| formula | space group | functional | remark | bulk over shear modulus | longitudinal sound speed [km/s] | transverse sound speed [km/s] | mean sound speed [km/s] | Debye temperature [K] | minimum lattice thermal conductivity [W/(m K)] |
|---|---|---|---|---|---|---|---|---|---|
| La2Pt3Si4Ta | P-4m2 | r2SCAN meta-GGA | metallic, and in good metals electrons carry most of the heat | 2.40 | 4.74 | 2.45 | 2.75 | 308 | 0.76 |